{"formula": "triclinic C10H7F2MnO2", "sg": "P-1", "xc": "r2SCAN+rVV10", "dE_g/dP [meV/GPa]": -6.6, "computed hydrostatic deformation potential of the gap (dE_g/dlnV) [eV]": 0.09, "computed direct-gap volume deformation potential aV [eV]": -0.29, "bulk modulus −V(∂P/∂V) [GPa]": 13.4}
{"formula": "beta-lithium antimonide", "xc": "r2SCAN", "dE_g/dP [meV/GPa]": 13.7, "computed hydrostatic deformation potential of the gap (dE_g/dlnV) [eV]": -0.46, "computed direct-gap volume deformation potential aV [eV]": -6.63, "bulk modulus −V(∂P/∂V) [GPa]": 33.6}
{"formula": "orthorhombic GaTeCl", "sg": "Pnnm", "xc": "r2SCAN+rVV10", "dE_g/dP [meV/GPa]": -40.3, "computed hydrostatic deformation potential of the gap (dE_g/dlnV) [eV]": 0.81, "bulk modulus −V(∂P/∂V) [GPa]": 20.1}
{"formula": "monoclinic KTlGeSe2S", "sg": "C2/m", "xc": "r2SCAN+rVV10", "dE_g/dP [meV/GPa]": -73.4, "computed hydrostatic deformation potential of the gap (dE_g/dlnV) [eV]": 1.42, "computed direct-gap volume deformation potential aV [eV]": 1.71, "bulk modulus −V(∂P/∂V) [GPa]": 19.3}
{"formula": "hexagonal BaCuP", "sg": "P-6m2", "xc": "r2SCAN", "dE_g/dP [meV/GPa]": -7.6, "computed hydrostatic deformation potential of the gap (dE_g/dlnV) [eV]": 0.48, "computed direct-gap volume deformation potential aV [eV]": -0.19, "bulk modulus −V(∂P/∂V) [GPa]": 63.4}
{"formula": "(H3O)Ag(HSO4)2", "sg": "P21/c", "xc": "r2SCAN+rVV10", "dE_g/dP [meV/GPa]": 45.0, "computed hydrostatic deformation potential of the gap (dE_g/dlnV) [eV]": -1.40, "computed direct-gap volume deformation potential aV [eV]": -1.35, "bulk modulus −V(∂P/∂V) [GPa]": 31.0}
{"formula": "monoclinic Na2Cu(SO4)2·2H2O", "sg": "P2_1/c", "xc": "r2SCAN", "dE_g/dP [meV/GPa]": -41.2, "computed hydrostatic deformation potential of the gap (dE_g/dlnV) [eV]": 1.86, "computed direct-gap volume deformation potential aV [eV]": 1.86, "relative change in magnetic moment per unit volumetric strain, (dM/M)/(dV/V)": 0.10, "bulk modulus −V(∂P/∂V) [GPa]": 45.1}
{"formula": "tetragonal Cd2SeS", "sg": "I-42d", "xc": "r2SCAN+rVV10", "dE_g/dP [meV/GPa]": 39.1, "computed hydrostatic deformation potential of the gap (dE_g/dlnV) [eV]": -2.29, "computed direct-gap volume deformation potential aV [eV]": -2.29, "bulk modulus −V(∂P/∂V) [GPa]": 58.5}
{"formula": "grandidierite MgAl3SiO6(BO3)", "xc": "r2SCAN", "dE_g/dP [meV/GPa]": 27.6, "computed hydrostatic deformation potential of the gap (dE_g/dlnV) [eV]": -4.15, "computed direct-gap volume deformation potential aV [eV]": -4.15, "bulk modulus −V(∂P/∂V) [GPa]": 151}
{"formula": "melilite-type Er2Be2GeO7", "xc": "r2SCAN", "remark": "4f levels left out", "dE_g/dP [meV/GPa]": 28.6, "computed hydrostatic deformation potential of the gap (dE_g/dlnV) [eV]": -4.90, "computed direct-gap volume deformation potential aV [eV]": -4.90, "bulk modulus −V(∂P/∂V) [GPa]": 171}
{"formula": "orthorhombic cesium perrhenate", "xc": "r2SCAN", "dE_g/dP [meV/GPa]": 16.3, "computed hydrostatic deformation potential of the gap (dE_g/dlnV) [eV]": -0.26, "bulk modulus −V(∂P/∂V) [GPa]": 15.8}
{"formula": "Li4MnTiO6", "sg": "C2", "xc": "r2SCAN+U", "dE_g/dP [meV/GPa]": 16.2, "computed hydrostatic deformation potential of the gap (dE_g/dlnV) [eV]": -1.91, "computed direct-gap volume deformation potential aV [eV]": -2.14, "relative change in magnetic moment per unit volumetric strain, (dM/M)/(dV/V)": 0.24, "bulk modulus −V(∂P/∂V) [GPa]": 118}
{"formula": "C2H4NaO6P", "sg": "P2/c", "xc": "r2SCAN+rVV10", "dE_g/dP [meV/GPa]": 6.1, "computed hydrostatic deformation potential of the gap (dE_g/dlnV) [eV]": -0.14, "computed direct-gap volume deformation potential aV [eV]": -0.02, "bulk modulus −V(∂P/∂V) [GPa]": 23.6}
{"formula": "hexagonal Tb3WO6(BO3)", "sg": "P6_3", "xc": "r2SCAN", "remark": "4f levels left out", "dE_g/dP [meV/GPa]": 5.7, "computed hydrostatic deformation potential of the gap (dE_g/dlnV) [eV]": -0.80, "computed direct-gap volume deformation potential aV [eV]": -0.66, "bulk modulus −V(∂P/∂V) [GPa]": 140}
{"formula": "monoclinic MgCrP2O7", "sg": "C2", "xc": "r2SCAN+U", "dE_g/dP [meV/GPa]": -10.6, "computed hydrostatic deformation potential of the gap (dE_g/dlnV) [eV]": 1.21, "computed direct-gap volume deformation potential aV [eV]": 1.17, "relative change in magnetic moment per unit volumetric strain, (dM/M)/(dV/V)": 0.06, "bulk modulus −V(∂P/∂V) [GPa]": 114}
{"formula": "orthorhombic Y3VO6", "sg": "Cmc2_1", "xc": "r2SCAN+U", "dE_g/dP [meV/GPa]": -6.5, "computed hydrostatic deformation potential of the gap (dE_g/dlnV) [eV]": 0.84, "computed direct-gap volume deformation potential aV [eV]": 0.46, "relative change in magnetic moment per unit volumetric strain, (dM/M)/(dV/V)": 0.18, "bulk modulus −V(∂P/∂V) [GPa]": 129}
{"formula": "Pb2As3O6Br", "sg": "P21/m", "xc": "r2SCAN", "dE_g/dP [meV/GPa]": -66.1, "computed hydrostatic deformation potential of the gap (dE_g/dlnV) [eV]": 1.63, "computed direct-gap volume deformation potential aV [eV]": 1.69, "bulk modulus −V(∂P/∂V) [GPa]": 24.6}
{"formula": "trigonal actinium oxide (Ac2O3)", "sg": "P-3m1", "xc": "r2SCAN", "dE_g/dP [meV/GPa]": 46.3, "computed hydrostatic deformation potential of the gap (dE_g/dlnV) [eV]": -4.73, "bulk modulus −V(∂P/∂V) [GPa]": 102}
{"formula": "orthorhombic BaZnS2", "sg": "Pnma", "xc": "r2SCAN+rVV10", "dE_g/dP [meV/GPa]": -83.5, "computed hydrostatic deformation potential of the gap (dE_g/dlnV) [eV]": 4.52, "computed direct-gap volume deformation potential aV [eV]": 4.52, "bulk modulus −V(∂P/∂V) [GPa]": 54.1}
{"formula": "monoclinic MnTi2O5", "sg": "C2/c", "xc": "r2SCAN+U", "dE_g/dP [meV/GPa]": -30.3, "computed hydrostatic deformation potential of the gap (dE_g/dlnV) [eV]": 5.30, "computed direct-gap volume deformation potential aV [eV]": 4.91, "relative change in magnetic moment per unit volumetric strain, (dM/M)/(dV/V)": 0.09, "bulk modulus −V(∂P/∂V) [GPa]": 175}
{"formula": "VSiO3", "sg": "C2/c", "xc": "r2SCAN+U", "dE_g/dP [meV/GPa]": 11.6, "computed hydrostatic deformation potential of the gap (dE_g/dlnV) [eV]": -1.68, "computed direct-gap volume deformation potential aV [eV]": -1.82, "relative change in magnetic moment per unit volumetric strain, (dM/M)/(dV/V)": 0.18, "bulk modulus −V(∂P/∂V) [GPa]": 145}
{"formula": "monoclinic BaSrInWO6", "sg": "C2/c", "xc": "r2SCAN+U", "dE_g/dP [meV/GPa]": -8.7, "computed hydrostatic deformation potential of the gap (dE_g/dlnV) [eV]": 1.38, "computed direct-gap volume deformation potential aV [eV]": 1.36, "relative change in magnetic moment per unit volumetric strain, (dM/M)/(dV/V)": 0.27, "bulk modulus −V(∂P/∂V) [GPa]": 158}
{"formula": "triclinic C12H19NO3", "sg": "P1", "xc": "r2SCAN+rVV10", "dE_g/dP [meV/GPa]": -33.7, "computed hydrostatic deformation potential of the gap (dE_g/dlnV) [eV]": 0.37, "computed direct-gap volume deformation potential aV [eV]": 0.54, "bulk modulus −V(∂P/∂V) [GPa]": 10.9}
{"formula": "rhombohedral CaGa2Sb2O7", "sg": "R32", "xc": "r2SCAN", "dE_g/dP [meV/GPa]": -37.1, "computed hydrostatic deformation potential of the gap (dE_g/dlnV) [eV]": 2.22, "computed direct-gap volume deformation potential aV [eV]": 1.40, "bulk modulus −V(∂P/∂V) [GPa]": 59.8}
{"formula": "Sc3GaO6", "sg": "Cmc21", "xc": "r2SCAN", "dE_g/dP [meV/GPa]": 8.9, "computed hydrostatic deformation potential of the gap (dE_g/dlnV) [eV]": -1.53, "computed direct-gap volume deformation potential aV [eV]": -0.60, "bulk modulus −V(∂P/∂V) [GPa]": 172}
{"formula": "monoclinic lithium metaplumbate (Li2PbO3)", "sg": "C2/c", "xc": "r2SCAN", "dE_g/dP [meV/GPa]": 33.1, "computed hydrostatic deformation potential of the gap (dE_g/dlnV) [eV]": -2.87, "computed direct-gap volume deformation potential aV [eV]": -3.42, "bulk modulus −V(∂P/∂V) [GPa]": 86.7}
{"formula": "orthorhombic Ba2Tb2Mn4O11", "sg": "Ibam", "xc": "r2SCAN+U", "remark": "4f levels left out; 4f moments left out", "dE_g/dP [meV/GPa]": -12.1, "computed hydrostatic deformation potential of the gap (dE_g/dlnV) [eV]": 1.68, "computed direct-gap volume deformation potential aV [eV]": 1.42, "relative change in magnetic moment per unit volumetric strain, (dM/M)/(dV/V)": 0.25, "bulk modulus −V(∂P/∂V) [GPa]": 138}
{"formula": "BaCuPdF6", "sg": "C2", "xc": "r2SCAN", "dE_g/dP [meV/GPa]": -19.7, "computed hydrostatic deformation potential of the gap (dE_g/dlnV) [eV]": 1.13, "computed direct-gap volume deformation potential aV [eV]": 1.13, "relative change in magnetic moment per unit volumetric strain, (dM/M)/(dV/V)": 0.01, "bulk modulus −V(∂P/∂V) [GPa]": 57.3}
{"formula": "SrLaPSe", "sg": "R3m", "xc": "r2SCAN+rVV10", "dE_g/dP [meV/GPa]": -39.0, "computed hydrostatic deformation potential of the gap (dE_g/dlnV) [eV]": 2.28, "computed direct-gap volume deformation potential aV [eV]": 2.43, "bulk modulus −V(∂P/∂V) [GPa]": 58.5}
{"formula": "hexagonal BABF (BaAl(BO3)F2)", "sg": "P-62c", "xc": "r2SCAN", "dE_g/dP [meV/GPa]": 110, "computed hydrostatic deformation potential of the gap (dE_g/dlnV) [eV]": -8.26, "computed direct-gap volume deformation potential aV [eV]": -7.39, "bulk modulus −V(∂P/∂V) [GPa]": 74.8}
{"formula": "BiFe2Si2O9", "sg": "P1", "xc": "r2SCAN+U+rVV10", "dE_g/dP [meV/GPa]": -2.3, "computed hydrostatic deformation potential of the gap (dE_g/dlnV) [eV]": 0.13, "computed direct-gap volume deformation potential aV [eV]": 0.09, "relative change in magnetic moment per unit volumetric strain, (dM/M)/(dV/V)": 0.08, "bulk modulus −V(∂P/∂V) [GPa]": 55.8}
{"formula": "tetragonal AgCu2TaS4", "sg": "I-42m", "xc": "r2SCAN", "dE_g/dP [meV/GPa]": -10.1, "computed hydrostatic deformation potential of the gap (dE_g/dlnV) [eV]": 0.76, "computed direct-gap volume deformation potential aV [eV]": 0.07, "bulk modulus −V(∂P/∂V) [GPa]": 75.5}